First-principles data

Compound  Symmetry  Method  Result
rock-salt LiBr  Fm-3m  r2SCAN meta-GGA  cell volume V (Z = 4) 162.5 Å³
hexagonal Al2 C1  P6₃/mmc  PET-OMAD-S (machine-learned potential)  unit cell volume 78.35 Å³; number of formula units Z 2
Pd8Au  I4/mmm  r2SCAN meta-GGA  unit cell volume (Z = 2) 273.8 Å³
GaN (gallium(III) nitride)  -  BLYP  cell volume 48.56 Å³; number of atoms in the cell 4
naquite (iron monosilicide)  -  PET-OMATPES (a learned potential that was trained on r²SCAN), at its own relaxed structure and not DFT's  cell volume 85.68 Å³; number of formula units Z 4
monoclinic KMnF₄ (potassium tetrafluoromanganate(III))  C2/c  r²SCAN+U  conventional cell volume (Z = 4) 342.7 Å³
monoclinic Cd1 Se1 Te1 Zn1  Pm  SevenNet-0 (machine-learned potential)  unit cell volume 237.4 Å³; number of formula units Z 2; volume per atom 29.68 Å³
cubic CaF₂ (calcium difluoride)  Fm-3m  DFT (PBEsol)  unit cell volume 160.6 Å³; number of formula units Z 4; volume per atom 13.38 Å³
hexagonal Ge3 Sr7  P6₃mc  r2SCAN meta-GGA  unit-cell volume 767.4 Å³; number of atoms in the cell 20
monoclinic As1 O4 W1  C2/m  r2SCAN meta-GGA  unit-cell volume (24 atoms) 351.6 Å³; volume per atom 14.65 Å³
rhombohedral As1 Nb2 P1  R3m  MACE-MPA-0 (machine-learned potential)  unit cell volume (hexagonal axes, 12 atoms) 197.0 Å³
cubic Cu4 Nb1 Zn1  F-43m  DFT (PBEsol)  unit cell volume (Z = 4) 308.0 Å³
orthorhombic O4 Si1 V2  Imma  r²SCAN+U  volume of the conventional unit cell 572.3 Å³; number of formula units Z 8
monoclinic Cu2 Ni1 O4  C2/m  r2SCAN meta-GGA  volume of the conventional unit cell 142.7 Å³; number of atoms in the cell 14
hexagonal Fe1 Nb6 Sb2  P-62m  DFT (PBEsol)  cell volume V (9 atoms) 159.6 Å³
orthorhombic Ga2 In2 Ir1 Sr1  Pmma  PET-OMat-S (machine-learned potential)  unit cell volume (Z = 2) 267.7 Å³
tetragonal Co2 Rh1  I4/mcm  PET-OMat-S (machine-learned potential)  volume of the unit cell (12 atoms) 159.5 Å³
orthorhombic Co2 Se2 Ta1  Pnma  r²SCAN+rVV10  unit cell volume (40 atoms) 682.8 Å³; volume per atom 17.07 Å³
monoclinic Ir2 Rh2 Sb1 Si3  P2₁/c  r2SCAN meta-GGA  cell volume V 483.5 Å³; number of atoms in the cell 32
monoclinic N2 Sc3  C2/m  rMS-RPBEl  unit cell volume 145.2 Å³; number of atoms in the cell 10
LiO  P42/mnm  MS2  unit-cell volume (8 atoms) 76.60 Å³
monoclinic Se4 Ti1 Zr1  C2/m  rVV10  volume of the unit cell 291.6 Å³; number of atoms in the cell 12
hexagonal Ge1 Si1  P6₃/mmc  MACE-MPA-0 (machine-learned potential)  conventional cell volume 73.52 Å³; number of atoms in the cell 4
Sm2RhGe3  P63/mmc  r2SCAN meta-GGA  cell volume 503.3 Å³; number of atoms in the cell 24